Computed values

Calculations on monoclinic C₈H₅ClO₃ [P2₁/c, monoclinic] with r²SCAN+rVV10 yield an electron effective mass along the b axis of 4.7 mₑ and an electron effective mass m_e* at 4° from c of 40 mₑ.
With DFT (r2SCAN), we obtain for orthorhombic CdZnS₂ [Pmn2₁, orthorhombic] an electron effective mass along the c axis of 0.18 mₑ, an electron effective mass along the b axis of 0.19 mₑ and an effective electron mass in the a direction of 0.19 mₑ.
Calculations on orthorhombic Mg₂GaNbN₄ [Pmn2₁, orthorhombic] with DFT (r2SCAN) yield an effective electron mass in the a direction of 0.76 mₑ, an electron effective mass along the c axis of 1.4 mₑ and an electron effective mass along the b axis of 2.3 mₑ.
With r²SCAN+rVV10, we obtain for α-ZrNCl [Pmmn, orthorhombic] an electron effective mass along the b axis of 0.35 mₑ and an effective electron mass in the a direction of 0.42 mₑ.
Calculations on Cs4Rb2BiAs [P-6m2] with r²SCAN+rVV10 yield a m_e* in the ab plane of 0.20 mₑ and an electron effective mass along the c axis of 0.16 mₑ.
With DFT (r2SCAN), we obtain for Na2CaF4 [I41/amd] a m_e* in the ab plane of 0.59 mₑ and an electron effective mass along the c axis of 0.56 mₑ.
Calculations on gamma-GeTe [Pnma] with r²SCAN+rVV10 yield an effective electron mass in the a direction of 0.10 mₑ, an electron effective mass along the c axis of 0.18 mₑ and an electron effective mass along the b axis of 0.20 mₑ.
Calculations on NaInP2S7 [C2] with DFT (r2SCAN) yield an electron effective mass along the b axis of 0.71 mₑ, an effective electron mass in the a direction of 3.3 mₑ and an out-of-plane (⊥ ab) electron effective mass m* of 13 mₑ.
Calculations on tetragonal KLi₂AsO₄ [I4̄2m, tetragonal] with DFT (r2SCAN) yield a m_e* in the ab plane of 0.59 mₑ and an electron effective mass along the c axis of 0.49 mₑ.
With r²SCAN+U+rVV10, we obtain for RbAgCoBr5 [C2/c] an electron effective mass along the c axis of 0.38 mₑ.
Calculations on Cs3TmF6 [P-1] with DFT (r2SCAN) yield a m_e* (18° from [111̄]) of 0.45 mₑ, a m_e* (22° from [11̄0]) of 0.48 mₑ and an electron effective mass m_e* at 15° from c of 0.56 mₑ.
With r²SCAN+rVV10, we obtain for Tl2NpCl4F2 [C2/m] an electron effective mass along the b axis of 4.8 mₑ.